We ran r2SCAN on the Bi4Au3La3 (110) surface in I-43d and found that its surface energy per unit area is 0.87 J m-2.
When the ordered Sn0.5Ge0.5Se2 (101) surface in P-42c (5.0-Å-thick slab) is calculated with r2SCAN, the surface energy per unit area is 0.07 J m-2.
We ran PET-MAD-S 1.6+D3(BJ) (machine-learned potential) on the ordered Ga0.2Al0.8As0.8Sb0.2 (100) surface in I-4m2 (4.1-Å-thick slab) and found that its surface energy per unit area is 0.73 J m-2.
When the BeB10C4 (110) surface in C2 is calculated with r2SCAN (remark: may be polar), the surface energy per unit area is 2.42 J m-2.
We ran r2SCAN on the InPd4Mn3 (310) surface in Pmma and found that its surface energy per unit area is 1.41 J m-2.
We ran r2SCAN on the RhPrSi2 (061) surface in Cmcm and found that its surface energy per unit area is 1.41 J m-2.
When the Sr6Ge5N2 (001) surface in Pmmn (top layer 2 Sr, then Ge) is calculated with r2SCAN, the surface energy per unit area is 0.76 J m-2.
We ran r2SCAN+rVV10 on the (100) surface of MgSnSb2 in I-42d and found that its surface energy per unit area is 0.61 J m-2.
When the Ag3RuSc2 (100) surface in P4/mmm (top layer half a plane of RuAg2, then Sc2Ag) is calculated with r2SCAN, the surface energy per unit area is 1.56 J m-2.
When the ScAsTe (102) surface in Pnma is calculated with r2SCAN (remark: may be polar), the surface energy per unit area is 0.59 J m-2.
When the Ga2SrO4 (111) surface in Pnma is calculated with r2SCAN, the surface energy per unit area is 1.15 J m-2.
We ran r2SCAN on the (10-10) surface of D019 MoCo3 in P63/mmc (ending in 2 Co over MoCo) and found that its surface energy per unit area is 2.59 J m-2.
When the AlBeTi2 (001) surface in P4/mmm is calculated with r2SCAN, the surface energy per unit area is 2.31 J m-2.
When the (100) surface of MgCd2S3 in Cmc21 is calculated with r2SCAN+rVV10, the surface energy per unit area is 0.56 J m-2.
We ran r2SCAN on the Al3IrRe2Ge2 (110) surface in P4mm and found that its surface energy per unit area is 1.67 J m-2.
When the Al2Ga4P4S3 (172) surface in Pmn21 is calculated with r2SCAN (remark: may be polar), the surface energy per unit area is 0.83 J m-2.
We ran r2SCAN on the ordered Mg0.5Zn0.5Te (110) surface in Pna21 and found that its surface energy per unit area is 0.29 J m-2.
We ran r2SCAN on the Al2CoMn2B2 (061) surface in Cmmm and found that its surface energy per unit area is 1.99 J m-2.
We ran r2SCAN+rVV10 on the ordered HgSn0.5Ge0.5As2 (101) surface in I-4 and found that its surface energy per unit area is 0.62 J m-2.
When the Nb3P (100) surface in P42/n (top layer Nb, then P) is calculated with r2SCAN, the surface energy per unit area is 2.48 J m-2.
We ran r2SCAN+rVV10 on the In2TeSe4 (110) surface in I4/m and found that its surface energy per unit area is 0.36 J m-2.
When the Ga2CuLiS4 (001) surface in I-42m is calculated with r2SCAN, the surface energy per unit area is 0.54 J m-2.
We ran r2SCAN on the (11-22) surface of ZrGeSiO6 in P312 and found that its surface energy per unit area is 1.51 J m-2.
We ran HISS on the AgRbH2Br4 (010) surface in I222 (12.1-Å-thick slab) (remark: doubtful: it includes the strain energy of another functional's geometry) and found that its surface energy per unit area is 0.02 J m-2.
When the (110) surface of BaCd2 in Imma (8.8 Å film) is calculated with r2SCAN+rVV10+SOC, the surface energy per unit area is 0.77 J m-2.
We ran r2SCAN on the (31-1) surface of Ca2Co3O8 in C2/m and found that its surface energy per unit area is 0.97 J m-2.
We ran r2SCAN+U on the (100) surface of K5CuO2(O2) in Cc (remark: perhaps lowered by a distortion) and found that its surface energy per unit area is 0.36 J m-2.
We ran r2SCAN on the CsH2PO2 (101) surface in Pnma and found that its surface energy per unit area is 0.14 J m-2.
When the Cr2Ba2TlF11 (101) surface in I4/mmm is calculated with r2SCAN+U (remark: may be polar), the surface energy per unit area is 0.47 J m-2.
When the (10-13) surface of GeSiTe3 in P-31m is calculated with r2SCAN+rVV10, the surface energy per unit area is 0.26 J m-2.
When the InSb3Te6 (001) surface in P21/m is calculated with r2SCAN+rVV10, the surface energy per unit area is 0.27 J m-2.
When the (100) surface of In3Al2AsSb4 in C2 (14.9 Å film) is calculated with LDA (remark: doubtful: it includes the strain energy of another functional's geometry), the surface energy per unit area is 0.77 J m-2.